At the r²SCAN+rVV10 level, Pt₂TeSe₃ in C2/m shows a unit cell volume (24 atoms) of 581.5 Å³.

According to DFT (PBE), holmium nickel germanide (Ho₂Ni₁₅Ge₂) in R-3m has a unit cell volume (hexagonal axes, Z = 3) of 729.6 Å³.

According to DFT (PBEsol), the Sc-Ti-Mn compound ScTiMn₂ in P4/mmm has a unit cell volume of 57.27 Å³ and a number of formula units Z of 1.

According to r2SCAN meta-GGA, niobium oxide (NbO₂) in I4₁/a has a unit cell volume of 562.1 Å³ and a number of formula units Z of 16.

According to DFT-LDA, cesium silver oxide (CsAgO₂) in C2/c has a unit cell volume of 359.3 Å³ and a number of formula units Z of 4.

According to r2SCAN meta-GGA, ScMn3S4 in Pm-3m (remark: not the ground state) has a unit cell volume of 140.7 Å³, a number of atoms in the cell of 8 and a volume per atom of 17.59 Å³.

At the r2SCAN meta-GGA level, LiGa2Al in P4/mmm shows a unit cell volume of 62.84 Å³ and a number of formula units Z of 1.

At the r2SCAN meta-GGA level, the Au-Pb compound Au₃Pb in Pm-3m shows a unit cell volume of 81.56 Å³, a number of atoms in the cell of 4 and a volume per atom of 20.39 Å³.

At the r2SCAN meta-GGA level, Th3PdBe2Al3 in P-62m shows a unit cell volume of 183.9 Å³ and a number of formula units Z of 1.

According to DFT (PBEsol), the W-Cu compound WCu in Pmma has a unit cell volume (Z = 2) of 54.33 Å³.

At the DFT (PBE) level, FeB-type TiSi in Pnma shows a unit cell volume of 119.6 Å³ and a number of formula units Z of 4.

According to r²SCAN+D3(BJ), HfZrPt₂Se₄Te₄ in Cm has a unit cell volume of 619.3 Å³ and a number of atoms in the cell of 24.